First-principles data

Calculations on Ba2MoF8 in C2/m, #12 with r²SCAN+U yield a barium 5p occupation number per atom of 5.9, an occupied Ba 5p band center relative to the valence band maximum of -10.47 eV, a molybdenum 4d occupation number per atom of 3.4, an occupied Mo 4d band center relative to the valence band maximum of -3.92 eV, a fluorine 2p occupation number per atom of 5.7 and an occupied F 2p band center relative to the valence band maximum of -3.77 eV.
With r²SCAN, we obtain for Ba2Pd6SnB in R-3m, #166 a barium 5p occupation number per atom of 6.0, an occupied Ba 5p band center relative to the Fermi level of -13.46 eV, a palladium 4d occupation number per atom of 9.4, an occupied Pd 4d band center relative to the Fermi level of -2.97 eV, a tin 5s occupation number per atom of 1.5 and an occupied Sn 5s band center relative to the Fermi level of -7.89 eV.
Calculations on La3Ga4Al4 in Immm, #71 with r²SCAN yield a lanthanum 5d occupation number per atom of 2.2, an occupied La 5d band center relative to the Fermi level of -1.91 eV, a lanthanum 4f occupation number per atom of 0.1, an occupied La 4f band center relative to the Fermi level of -1.57 eV, a gallium 4s occupation number per atom of 1.0 and an occupied Ga 4s band center relative to the Fermi level of -6.94 eV.
With r²SCAN+rVV10, we obtain for KZnScTe3 in Cmcm, #63 a tellurium 5s occupation number per atom of 1.8, an occupied Te 5s band center relative to the valence band maximum of -10.89 eV, a tellurium 5p occupation number per atom of 4.9 and an occupied Te 5p band center relative to the valence band maximum of -2.27 eV.
With r²SCAN+rVV10, we obtain for C4H8Cl3MoO2 in P-1, #2 a molybdenum 4d occupation number per atom of 3.9, an occupied Mo 4d band center relative to the valence band maximum of -4.38 eV, a hydrogen 1s occupation number per atom of 0.7, an occupied H 1s band center relative to the valence band maximum of -5.51 eV, a carbon 2p occupation number per atom of 2.9 and an occupied C 2p band center relative to the valence band maximum of -5.13 eV.
Calculations on C13H11ClF2N2O3 in P-1, #2 with r²SCAN+rVV10 yield a carbon 2p occupation number per atom of 2.6, an occupied C 2p band center relative to the valence band maximum of -5.49 eV, a hydrogen 1s occupation number per atom of 0.7, an occupied H 1s band center relative to the valence band maximum of -5.60 eV, an oxygen 2p occupation number per atom of 4.4 and an occupied O 2p band center relative to the valence band maximum of -4.82 eV.
Calculations on WFe14Ge in Cmmm, #65 with r²SCAN yield a tungsten 5d occupation number per atom of 5.1, an occupied W 5d band center relative to the Fermi level of -3.42 eV, an iron 3d occupation number per atom of 6.8, an occupied Fe 3d band center relative to the Fermi level of -2.49 eV, a germanium 4s occupation number per atom of 1.4 and an occupied Ge 4s band center relative to the Fermi level of -10.21 eV.
Calculations on Th2Co2Au in Cmmm, #65 with r²SCAN yield a gold 5d occupation number per atom of 9.5 and an occupied Au 5d band center relative to the Fermi level of -5.05 eV.